Calculations on C₂₄H₈O₆ (space group P2₁/c, #14) with r2SCAN+rVV10 yield an electron mass (at 19° from [101]) of 1.0 m_e, an electron mass (along b) of 2.8 m_e and an electron mass (at 33° from [10−1]) of 2.9 m_e.

Calculations on MgMnV4O12 (space group P1) with r2SCAN+U yield an electron mass (at 17° from the normal to the ab plane) of 3.6 m_e, an electron mass (at 17° from [1−10]) of 8.4 m_e and an electron mass (at 27° from [110]) of 16 m_e.

With r2SCAN+U, we obtain for NiFeNbO₄F₂ (space group Pm, #6) an electron mass (along b) of 15 m_e and an electron mass (along a) of 27 m_e.

Calculations on Mg₃MoH₆ (space group R3̄, #148) with r2SCAN yield an electron mass (in the ab plane) of 0.97 m_e and an electron mass (along c) of 0.74 m_e.

Calculations on Na2HfTe3 (space group C2/m) with r2SCAN+rVV10 yield an electron mass (normal to the bc plane) of 0.56 m_e, an electron mass (along c) of 1.0 m_e and an electron mass (along b) of 1.4 m_e.

With r2SCAN+rVV10, we obtain for Na₃CuSe₂ (space group R3̄c, #167) an electron mass (in the ab plane) of 0.47 m_e and an electron mass (along c) of 0.21 m_e.

With r2SCAN+rVV10, we obtain for Tl₃Pm₂HoSe₆ (space group C2/m, #12) an electron mass (along a) of 0.51 m_e, an electron mass (along b) of 0.59 m_e and an electron mass (normal to the ab plane) of 5.3 m_e.

Calculations on K₃NaIn₂Br₆ (space group C2/m, #12) with r2SCAN+rVV10 yield an electron mass (at 2° from a) of 0.46 m_e, an electron mass (along b) of 0.47 m_e and an electron mass (at 2° from the normal to the ab plane) of 1.3 m_e.

With r2SCAN, we obtain for CuScW2O8 (space group P-1) an electron mass (at 25° from [10−1]) of 1.2 m_e, an electron mass (at 6° from b) of 1.6 m_e and an electron mass (at 10° from [101]) of 9.3 m_e.

With r2SCAN, we obtain for Ba4BiScTi4O15 (space group Cmmm) an electron mass (along c) of 0.63 m_e, an electron mass (along a) of 2.8 m_e and an electron mass (along b) of 6.9 m_e.

Calculations on Bi₂MgO₆ (magnesium bismuthate) (space group P4₂/mnm, #136) with r2SCAN yield an electron mass (in the ab plane) of 0.19 m_e and an electron mass (along c) of 0.19 m_e.

With r2SCAN+U, we obtain for Cs2U2O5F2 (space group C2/m) an electron mass (along b) of 2.4 m_e and an electron mass (along a) of 3.9 m_e.